Crystal  Space group  Method  Result
Mg₂NbGa₄  I4/mmm  r²SCAN  imaginary part of the interband dielectric function at 0.5 eV 44; imaginary part of the interband dielectric function at 0.75 eV 38; imaginary part of the interband dielectric function at 1 eV 26; imaginary part of the interband dielectric function at 1.25 eV 18; imaginary part of the interband dielectric function at 1.5 eV 14; imaginary part of the interband dielectric function at 2 eV 14
YSc2Au6  C2/m  r²SCAN  bare conduction-electron plasma energy E_p 3.43 eV; lowest principal unscreened plasma frequency 3.30 eV; ħω of the lowest plasmon 11.48 eV; solar absorptance of an opaque sample 46 %; fraction of daylight transmitted by a 10-nm-thick film 28 %; width of the hyperbolic region 0.00 eV